Computed values

Formula	Space group	Theory	Result
C8H18Cd2Cl4N2O6	P21/c	r²SCAN+rVV10	elastic constant (C44) 10.9 GPa; elastic constant (C55) 12.0 GPa; elastic constant (C66) 14.2 GPa; elastic constant (C15) 5.0 GPa; elastic constant (C25) 5.8 GPa; elastic constant (C35) 5.9 GPa
Al2Pt9Sb	P4/mmm, No. 123	DFT (r2SCAN)	elastic constant (C11) 322 GPa; elastic constant (C12) 194 GPa; elastic constant (C13) 189 GPa; elastic constant (C33) 315 GPa; elastic constant (C44) 78.6 GPa; elastic constant (C66) 88.5 GPa
Ni2Y3Ge4	C2/m, No. 12	DFT (r2SCAN)	elastic constant (C44) 59.4 GPa; elastic constant (C55) 67.2 GPa; elastic constant (C66) 57.2 GPa; elastic constant (C15) -17.4 GPa; elastic constant (C25) -17.5 GPa; elastic constant (C35) -23.0 GPa
ZnPdIr2Sc4	R-3m, No. 166	DFT (r2SCAN)	elastic constant (C11) 212 GPa; elastic constant (C12) 106 GPa; elastic constant (C13) 96.3 GPa; elastic constant (C33) 222 GPa; elastic constant (C44) 44.6 GPa; elastic constant (C14) -12.8 GPa